{"formula": "HfVZr₃S₁₀", "sg": "P3m1, no. 156", "xc": "LDA", "remark": "another spin order may be lower", "magnetic moment [μB per formula unit]": 1.02}
{"formula": "Ni2Te", "sg": "R-3m", "xc": "r2SCAN", "magnetic moment [μB per formula unit]": 0.00}
{"formula": "Mg₂TiSiO₆", "sg": "R3, no. 146", "xc": "r2SCAN", "magnetic moment [μB per formula unit]": 0.00}
{"formula": "BaGdAgTe₃", "sg": "Cmcm, no. 63", "xc": "PBE+U", "remark": "other calculations of this phase find no net moment", "magnetic moment [μB per formula unit]": 7.00}
{"formula": "Mg₃CoSi₂O₈", "sg": "Pmc2₁, no. 26", "xc": "PBEsol", "remark": "another spin order may be lower", "magnetic moment [μB per formula unit]": 3.00}
{"formula": "Li4CaP2", "sg": "R-3m", "xc": "r2SCAN", "magnetic moment [μB per formula unit]": 0.00}
{"formula": "SmHo₂Ni₂", "sg": "C2/m, no. 12", "xc": "r2SCAN", "remark": "4f moments left out", "magnetic moment [μB per formula unit]": 0.32}
{"formula": "SrPd₃O₄", "sg": "Pm3̄n, no. 223", "xc": "r2SCAN", "magnetic moment [μB per formula unit]": 0.00}
{"formula": "CsTlHfO₃", "sg": "I4mm, no. 107", "xc": "HSE06", "magnetic moment [μB per formula unit]": 0.00}
{"formula": "ZrFePd", "sg": "Imma, no. 74", "xc": "revPBE", "remark": "another spin order may be lower", "magnetic moment [μB per formula unit]": 1.59}
{"formula": "VO(PO₄) (vanadyl phosphate)", "sg": "Cmcm, no. 63", "xc": "r2SCAN", "magnetic moment [μB per formula unit]": 0.00}
{"formula": "URe₂", "sg": "Fd3̄m, no. 227", "xc": "r2SCAN", "remark": "another spin order may be lower", "magnetic moment [μB per formula unit]": 1.61}
{"formula": "Ir₂As₂TeSe", "sg": "P2₁, no. 4", "xc": "r2SCAN+rVV10", "magnetic moment [μB per formula unit]": 0.00}
{"formula": "Mn4Al3Si", "sg": "P4/mmm", "xc": "LDA", "remark": "another spin order may be lower", "magnetic moment [μB per formula unit]": 5.56}
{"formula": "LiCaN", "sg": "Pnma", "xc": "r2SCAN+rVV10", "magnetic moment [μB per formula unit]": 0.00}
{"formula": "CaLa₂Y", "sg": "R3̄m, no. 166", "xc": "r2SCAN", "magnetic moment [μB per formula unit]": 0.00}